Compound, Symmetry, Theory, Result, observed
tetragonal SrYIn6, P4/mmm, r²SCAN, E above hull 56 meV atom⁻¹; crystal binding energy relative to isolated atoms 2.99 eV per atom; density of states at the Fermi level 0.50 per eV per atom; unrenormalized Sommerfeld coefficient γ_0 9.44 mJ/(mol K²); mass per unit volume 6.87 g/cm³, -
orthorhombic Ba3InGe, Fmmm, r²SCAN, E above hull 64 meV atom⁻¹; crystal binding energy relative to isolated atoms 3.03 eV per atom; density of states at the Fermi level 0.57 per eV per atom; unrenormalized Sommerfeld coefficient γ_0 6.70 mJ/(mol K²); mass per unit volume 5.06 g/cm³, -
trigonal EuMg5Bi2Sb2, P-3m1, r2SCAN+rVV10, E above hull 0.0 meV atom⁻¹; crystal binding energy relative to isolated atoms 2.83 eV per atom; density of states at the Fermi level 0.06 per eV per atom; unrenormalized Sommerfeld coefficient γ_0 1.3 mJ/(mol K²); mass per unit volume 5.48 g/cm³; DFT+SOC formation energy -0.595 eV per atom, -
Mn5Co8Ga3, R-3m, r²SCAN, E above hull 14 meV atom⁻¹; crystal binding energy relative to isolated atoms 4.11 eV per atom; density of states at the Fermi level 0.42 per eV per atom; unrenormalized Sommerfeld coefficient γ_0 15.7 mJ/(mol K²); mass per unit volume 8.47 g/cm³, -
Tm2Mn12P7, P-6, r²SCAN, E above hull 0.0 meV atom⁻¹; density of states at the Fermi level 0.55 per eV per atom; unrenormalized Sommerfeld coefficient γ_0 27.1 mJ/(mol K²); mass per unit volume 6.93 g/cm³; net magnetisation without the 4f contribution 0.00 μB per formula unit, -
orthorhombic SrRhCu, Imma, r²SCAN, E above hull 15 meV atom⁻¹; crystal binding energy relative to isolated atoms 3.91 eV per atom; density of states at the Fermi level 0.63 per eV per atom; unrenormalized Sommerfeld coefficient γ_0 4.44 mJ/(mol K²); mass per unit volume 7.60 g/cm³, -
orthorhombic TiCoAl2, Cmcm, r²SCAN, E above hull 103 meV atom⁻¹; crystal binding energy relative to isolated atoms 4.57 eV per atom; density of states at the Fermi level 0.53 per eV per atom; unrenormalized Sommerfeld coefficient γ_0 5.00 mJ/(mol K²); mass per unit volume 4.68 g/cm³, -
orthorhombic Sr2AuZn, Amm2, r²SCAN, E above hull 4 meV atom⁻¹; crystal binding energy relative to isolated atoms 2.64 eV per atom; density of states at the Fermi level 0.63 per eV per atom; unrenormalized Sommerfeld coefficient γ_0 5.92 mJ/(mol K²); mass per unit volume 5.99 g/cm³; DFT+SOC formation energy -0.530 eV per atom, -
orthorhombic Pt5AuZn2, Pbam, r²SCAN, E above hull 38 meV atom⁻¹; crystal binding energy relative to isolated atoms 4.66 eV per atom; density of states at the Fermi level 0.77 per eV per atom; unrenormalized Sommerfeld coefficient γ_0 14.56 mJ/(mol K²); mass per unit volume 17.96 g/cm³; DFT+SOC formation energy -0.299 eV per atom, -
PtRh2S4, Fd-3m, r²SCAN, E above hull 86 meV atom⁻¹; crystal binding energy relative to isolated atoms 4.57 eV per atom; density of states at the Fermi level 0.53 per eV per atom; unrenormalized Sommerfeld coefficient γ_0 8.82 mJ/(mol K²); mass per unit volume 7.32 g/cm³; DFT+SOC formation energy -0.514 eV per atom, -
monoclinic Cr3NiRh6, P21/m, r²SCAN, E above hull 37 meV atom⁻¹; crystal binding energy relative to isolated atoms 4.88 eV per atom; density of states at the Fermi level 0.92 per eV per atom; unrenormalized Sommerfeld coefficient γ_0 21.8 mJ/(mol K²); mass per unit volume 10.45 g/cm³, -
monoclinic Tl2CeU2S6, C2/m, r2SCAN+rVV10, E above hull 80 meV atom⁻¹; crystal binding energy relative to isolated atoms 5.15 eV per atom; density of states at the Fermi level 0.29 per eV per atom; unrenormalized Sommerfeld coefficient γ_0 7.4 mJ/(mol K²); mass per unit volume 6.25 g/cm³; DFT+SOC formation energy -1.520 eV per atom, -
tetragonal GdCr2Si2, I4/mmm, r²SCAN, E above hull 0.0 meV atom⁻¹; crystal binding energy relative to isolated atoms 4.61 eV per atom; density of states at the Fermi level 0.45 per eV per atom; unrenormalized Sommerfeld coefficient γ_0 5.30 mJ/(mol K²); mass per unit volume 6.12 g/cm³, -
orthorhombic Ti5TaIr6, Immm, r²SCAN, E above hull 0.0 meV atom⁻¹; crystal binding energy relative to isolated atoms 7.10 eV per atom; density of states at the Fermi level 0.57 per eV per atom; unrenormalized Sommerfeld coefficient γ_0 16.2 mJ/(mol K²); mass per unit volume 14.54 g/cm³; DFT+SOC formation energy -0.917 eV per atom, -
rhombohedral Bi2AsS, R-3m, r2SCAN+rVV10, E above hull 130 meV atom⁻¹; crystal binding energy relative to isolated atoms 2.89 eV per atom; density of states at the Fermi level 0.46 per eV per atom; unrenormalized Sommerfeld coefficient γ_0 4.36 mJ/(mol K²); mass per unit volume 8.45 g/cm³; DFT+SOC formation energy -0.055 eV per atom, -
La5RhTe4, I4/mmm, r2SCAN+rVV10, E above hull 40 meV atom⁻¹; crystal binding energy relative to isolated atoms 5.29 eV per atom; density of states at the Fermi level 0.56 per eV per atom; unrenormalized Sommerfeld coefficient γ_0 13.2 mJ/(mol K²); mass per unit volume 6.68 g/cm³; DFT+SOC formation energy -1.584 eV per atom, -
cubic Sc2RhZn, Fm-3m, r²SCAN, E above hull 39 meV atom⁻¹; crystal binding energy relative to isolated atoms 4.44 eV per atom; density of states at the Fermi level 0.56 per eV per atom; unrenormalized Sommerfeld coefficient γ_0 5.24 mJ/(mol K²); mass per unit volume 6.14 g/cm³, -
tetragonal ZrTi2In4, I4/mmm, r²SCAN, E above hull 70 meV atom⁻¹; crystal binding energy relative to isolated atoms 3.77 eV per atom; density of states at the Fermi level 0.68 per eV per atom; unrenormalized Sommerfeld coefficient γ_0 11.20 mJ/(mol K²); mass per unit volume 7.36 g/cm³, -
tetragonal La2FeIr4Ge3, P-4m2, r²SCAN, E above hull 10 meV atom⁻¹; crystal binding energy relative to isolated atoms 6.04 eV per atom; density of states at the Fermi level 0.52 per eV per atom; unrenormalized Sommerfeld coefficient γ_0 12.2 mJ/(mol K²); mass per unit volume 11.86 g/cm³; DFT+SOC formation energy -0.765 eV per atom, -
tetragonal Li2TiTaIr2Ga2, P-4m2, r²SCAN, E above hull 0.0 meV atom⁻¹; crystal binding energy relative to isolated atoms 5.14 eV per atom; density of states at the Fermi level 0.81 per eV per atom; unrenormalized Sommerfeld coefficient γ_0 15.36 mJ/(mol K²); mass per unit volume 11.24 g/cm³; DFT+SOC formation energy -0.679 eV per atom, -
monoclinic Cu5Zn, C2/m, r²SCAN, E above hull 1 meV atom⁻¹; crystal binding energy relative to isolated atoms 3.54 eV per atom; density of states at the Fermi level 0.28 per eV per atom; unrenormalized Sommerfeld coefficient γ_0 4.02 mJ/(mol K²); mass per unit volume 9.02 g/cm³, -
monoclinic La3CoAl, C2/m, r²SCAN, E above hull 83 meV atom⁻¹; crystal binding energy relative to isolated atoms 4.17 eV per atom; density of states at the Fermi level 0.74 per eV per atom; unrenormalized Sommerfeld coefficient γ_0 8.75 mJ/(mol K²); mass per unit volume 6.05 g/cm³, -
tetragonal Ni2PdSi2, P4/mbm, r²SCAN, E above hull 71 meV atom⁻¹; crystal binding energy relative to isolated atoms 5.06 eV per atom; density of states at the Fermi level 0.14 per eV per atom; unrenormalized Sommerfeld coefficient γ_0 1.65 mJ/(mol K²); mass per unit volume 7.82 g/cm³, -
Sc4NiIr2Zn, R-3m, r²SCAN, E above hull 5 meV atom⁻¹; crystal binding energy relative to isolated atoms 5.36 eV per atom; density of states at the Fermi level 0.59 per eV per atom; unrenormalized Sommerfeld coefficient γ_0 11.04 mJ/(mol K²); mass per unit volume 8.53 g/cm³; DFT+SOC formation energy -0.796 eV per atom, -
orthorhombic Y2AgGe, Amm2, r²SCAN, E above hull 59 meV atom⁻¹; crystal binding energy relative to isolated atoms 4.41 eV per atom; density of states at the Fermi level 0.45 per eV per atom; unrenormalized Sommerfeld coefficient γ_0 4.24 mJ/(mol K²); mass per unit volume 6.16 g/cm³, -
tetragonal LaCrAsO, P4/nmm, r²SCAN, E above hull 0.0 meV atom⁻¹; crystal binding energy relative to isolated atoms 5.31 eV per atom; density of states at the Fermi level 0.51 per eV per atom; unrenormalized Sommerfeld coefficient γ_0 4.84 mJ/(mol K²); mass per unit volume 6.19 g/cm³, -
body-centered cubic Sn, -, r²SCAN, E above hull 246 meV atom⁻¹; crystal binding energy relative to isolated atoms 3.01 eV per atom; density of states at the Fermi level 0.55 per eV per atom; unrenormalized Sommerfeld coefficient γ_0 1.30 mJ/(mol K²); mass per unit volume 7.35 g/cm³; DFT+SOC formation energy 0.251 eV per atom, "Sn (I41/amd): cohesive energy = 3.13 eV per atom; Sn (grey tin, Fd-3m): formation enthalpy = -2.09 kJ/mol (298 K, relative to white tin); Sn (phase not stated): Sommerfeld coefficient = 1.78 mJ/(mol K²) (extrapolated to 0 K), density = 7.3 g/cm³ (293 K, higher of two allotrope values)"
monoclinic Ni2V8O15, C2/c, r2SCAN+U, E above hull 19 meV atom⁻¹; density of states at the Fermi level 0.14 per eV per atom; unrenormalized Sommerfeld coefficient γ_0 8.0 mJ/(mol K²); mass per unit volume 5.10 g/cm³, -
monoclinic Li5SnAs3, C2/c, r²SCAN, E above hull 9 meV atom⁻¹; crystal binding energy relative to isolated atoms 2.84 eV per atom; density of states at the Fermi level 0.10 per eV per atom; unrenormalized Sommerfeld coefficient γ_0 2.16 mJ/(mol K²); mass per unit volume 3.57 g/cm³; DFT+SOC formation energy -0.644 eV per atom, -
cubic AgV4S8, F-43m, r²SCAN, E above hull 32 meV atom⁻¹; crystal binding energy relative to isolated atoms 4.43 eV per atom; density of states at the Fermi level 0.74 per eV per atom; unrenormalized Sommerfeld coefficient γ_0 22.8 mJ/(mol K²); mass per unit volume 3.95 g/cm³, -
monoclinic La6AuS5, C2/m, r2SCAN+rVV10, E above hull 29 meV atom⁻¹; crystal binding energy relative to isolated atoms 5.89 eV per atom; density of states at the Fermi level 0.54 per eV per atom; unrenormalized Sommerfeld coefficient γ_0 15.2 mJ/(mol K²); mass per unit volume 6.33 g/cm³; DFT+SOC formation energy -2.180 eV per atom, -
tetragonal Ba2Au7As, P-4m2, r²SCAN, E above hull 107 meV atom⁻¹; crystal binding energy relative to isolated atoms 3.60 eV per atom; density of states at the Fermi level 0.27 per eV per atom; unrenormalized Sommerfeld coefficient γ_0 6.5 mJ/(mol K²); mass per unit volume 11.7 g/cm³; DFT+SOC formation energy -0.506 eV per atom, -